According to HSE06 hybrid DFT, tetragonal Fe1 Pt5 Zn4 [P4/mmm] (remark: another spin order may be lower) has a net magnetisation of 4.0 μB per formula unit. At the LDA+U+SOC level, stannite-type CuMn2InSe4 [I-42m] shows a magnetic moment of 0.00 μB per formula unit. At the r²SCAN+rVV10 level, tetragonal Au1 K1 S2 [P4/mbm] shows a magnetic moment of 0.00 μB per formula unit. According to r2SCAN meta-GGA, monoclinic Ge1 La2 Zn2 [C2/m] has a net magnetic moment of 0.9 μB per formula unit. According to r2SCAN meta-GGA, tetragonal Fe6 H1 [P4/nmm] has a magnetic moment of 15.71 μB/formula unit. According to DFT (PBEsol), Fe2Si [P63/mmc] (remark: another spin order may be lower) has a total magnetic moment of 3.10 μB/formula unit. According to r2SCAN meta-GGA, MgRuSi [Fdd2] has a total magnetic moment per formula unit of 0.00 μ_B. At the r2SCAN meta-GGA level, rhombohedral Ba16 Hf15 O48 Te1 [R3m] shows a magnetic moment of 0.00 μB/formula unit.